As2K2Pt (Cmmm, orthorhombic) by r²SCAN+rVV10 => density 5.20 g/cm³, energy above competing phases 80 meV/atom, cohesive energy 3.34 eV/atom, states at Fermi level 0.63 per eV per atom
ReSbTaTc (P4/nmm, tetragonal) by r²SCAN+rVV10 => density 15.04 g/cm³, energy above competing phases 219 meV/atom, cohesive energy 6.44 eV/atom, states at Fermi level 0.11 per eV per atom
Sn2Sr (P6_3mc, hexagonal) by DFT (r2SCAN) => density 5.31 g/cm³, energy above competing phases -45 meV/atom, cohesive energy 3.38 eV/atom, states at Fermi level 0.07 per eV per atom
Ba3Nb2O9Zn (P-3m1, trigonal) by DFT (r2SCAN) => density 6.50 g/cm³, energy above competing phases -24 meV/atom, cohesive energy 6.08 eV/atom; vs experiment: density 6.511 g/cm³ (1:2 ordered hexagonal perovskite, theoretical density from lattice parameters)
F2HK (Cmc2_1, orthorhombic) by DFT (r2SCAN) => density 2.41 g/cm³, energy above competing phases 12 meV/atom, cohesive energy 3.65 eV/atom; vs experiment: F2HK (I4/mcm): density 2.37 g/cm³
HgPu2Ru (P4/mmm, tetragonal) by DFT (PBE) => density 14.53 g/cm³, energy above competing phases -10 meV/atom, cohesive energy 3.59 eV/atom, states at Fermi level 2.49 per eV per atom
CsKN4Tc2 (I-4, tetragonal) by DFT (r2SCAN) => density 4.63 g/cm³, energy above competing phases 21 meV/atom, cohesive energy 4.45 eV/atom, states at Fermi level 0.40 per eV per atom
Mg(ClO4)2·4H2O (C2/m, monoclinic) by r²SCAN+rVV10 => density 2.06 g/cm³, energy above competing phases 36 meV/atom, cohesive energy 3.36 eV/atom
O5SnTi2 (P2_1/c, monoclinic) by DFT (r2SCAN) => density 4.55 g/cm³, energy above competing phases 64 meV/atom, cohesive energy 6.13 eV/atom
AcAgSi (I41md) by DFT (r2SCAN) => density 7.82 g/cm³, cohesive energy 4.23 eV/atom, states at Fermi level 0.625 per eV per atom
Cl12Fe3Rb5 (Cm, monoclinic) by r²SCAN+U+rVV10 => density 2.91 g/cm³
LaIrGa2 (Cmcm) by DFT (r2SCAN) => density 9.58 g/cm³, energy above competing phases 45 meV/atom, cohesive energy 4.97 eV/atom, states at Fermi level 0.69 per eV per atom
LaOSbSe2 (P2_1/m, monoclinic) by DFT (r2SCAN) => density 5.77 g/cm³, energy above competing phases -29 meV/atom, cohesive energy 4.74 eV/atom
Cu2Eu3NP2 (R-3m, rhombohedral) by DFT (PBE) => density 7.26 g/cm³, energy above competing phases 20 meV/atom, cohesive energy 4.05 eV/atom, states at Fermi level 1.16 per eV per atom
CoGaNa2O4 (P-3m1, trigonal) by DFT (PBE) => density 4.841 g/cm³, mean distance to the nearest neighbour 2.093 Å, lattice constant a 2.975 Å, lattice constant c 10.68 Å, mean distance from the Ga site to its 6 nearest neighbours 2.033 Å
AlF6Y (R-3, rhombohedral) by DFT (r2SCAN) => density 3.26 g/cm³, energy above competing phases 42 meV/atom, cohesive energy 5.76 eV/atom
C3Li4Nb2Sc2 (P-3m1, trigonal) by DFT (r2SCAN) => density 3.04 g/cm³, cohesive energy 4.98 eV/atom, states at Fermi level 0.337 per eV per atom
CrLiMnS4 (Imma, orthorhombic) by DFT (PBE) => density 3.21 g/cm³, cohesive energy 3.94 eV/atom, states at Fermi level 0.04 per eV per atom
PdRb2 (Fm-3m, cubic) by DFT (PBE) => density 3.31 g/cm³, cohesive energy 1.65 eV/atom
CO2Ti2 (R-3m, rhombohedral) by r²SCAN+rVV10 => density 4.22 g/cm³, energy above competing phases 160 meV/atom, cohesive energy 6.93 eV/atom
A15 InNb3 by DFT (r2SCAN) => density 8.75 g/cm³, cohesive energy 5.48 eV/atom, states at Fermi level 1.62 per eV per atom
SnGeTe2 (Cm) by r²SCAN+rVV10 => density 6.27 g/cm³, cohesive energy 3.29 eV/atom
spinel Co2S4Zn by DFT (r2SCAN) => density 4.70 g/cm³, energy above competing phases 6 meV/atom, cohesive energy 3.87 eV/atom
AsSb3Zr5 (P6_3/mcm, hexagonal) by DFT (r2SCAN) => density 7.76 g/cm³, energy above competing phases 23 meV/atom, cohesive energy 5.27 eV/atom, states at Fermi level 0.64 per eV per atom